Computed values

compound, method, remark, VBO (film relative to the substrate) [eV], CBO (film relative to the substrate) [eV]
BeTe(110) on top of InGaAs2(112) [zincblende (110)], r2SCAN+rVV10 with HSE06 band edges, not checked against measurements, -0.50, 1.32